Computed values

Ni8Si16H (space group Imm2, no. 44) (spin polarisation off) was studied in r2SCAN meta-GGA, where its ρ_calc equals 4.79 g/cm³, its cohesive energy equals 4.83 eV per atom and its density of states at the Fermi level equals 0.282 per eV per atom.
HoAlTeO6 (space group P-31c, no. 163) was studied in r2SCAN meta-GGA (remark: 4f levels left out), where its E_hull equals 0.0 meV atom⁻¹, its ρ_calc equals 6.53 g/cm³ and its heat of formation with spin-orbit effects included equals -2.599 eV per atom.
MgPt5P (space group P4/mmm) was studied in PBEsol + SOC, where its superconducting critical temperature T_c at μ* = 0.10 equals 0.00 K and its superconducting critical temperature T_c at μ* = 0.16 equals 0.00 K.
a-Te0.45Sb0.31Se0.24 was studied in r2SCAN+rVV10 (remark: a learned potential made the glass), where its volumetric mass density equals 5.591 g/cm³, its elastic modulus equals 19.170 GPa, its average coordination number equals 2.467, its mean bond distance equals 2.778 Å and its ΔE_f equals -0.047 eV per atom.
Within r2SCAN+rVV10, BaN (space group C2/m, no. 12) is found to have a spectral reflectance R(λ) at 450 nm of 20 %, a spectral reflectance R(λ) at 550 nm of 22 %, a spectral reflectance R(λ) at 633 nm of 30 % and a spectral reflectance R(λ) at 650 nm of 31 %.
YMg5Pt2 (space group Immm) was studied in r2SCAN meta-GGA, where its spectral reflectance R(λ) at 450 nm equals 65 %, its spectral reflectance R(λ) at 550 nm equals 69 %, its spectral reflectance R(λ) at 633 nm equals 71 % and its spectral reflectance R(λ) at 650 nm equals 72 %.
Within r2SCAN meta-GGA, Sr2PtCuGa4 (space group Amm2, no. 38) is found to have a spectral reflectance R(λ) at 450 nm of 46 %, a spectral reflectance R(λ) at 550 nm of 49 %, a spectral reflectance R(λ) at 633 nm of 59 % and a spectral reflectance R(λ) at 650 nm of 61 %.
Within r2SCAN meta-GGA, FeCoAl2 (space group Imma, no. 74) is found to have an energy above the convex hull of competing phases of 18 meV atom⁻¹ and a density of states at the Fermi level of 0.45 per eV per atom.
Tin-119 Mössbauer spectra of La2Pd4CuSn3 (space group P-4m2, no. 115) was studied in r2SCAN meta-GGA, where its ⟨δ⟩ relative to CaSnO3 or SnO2 equals 1.72 mm/s.
Within HSE06 hybrid DFT, Pd5Si (space group R32, no. 155) is found to have a mean density of states in a window of roughly ±0.2 eV centred on E_F of 0.463 states/eV per atom.
Cu7Ag (space group Fmmm, no. 69) was studied in r2SCAN meta-GGA, where its ΔE_f equals 0.06 eV per atom.
Interstitial Se in tetradymite-type Sb2Te2Se (at the allowed chemical potentials that minimize its formation energy) was studied in r2SCAN+rVV10 with HSE06 band edges (remark: further charges may be stable), where its formation energy (charge 0, Fermi level at VBM) equals 1.64 eV and its formation energy (charge -2, Fermi level at VBM) equals 3.15 eV.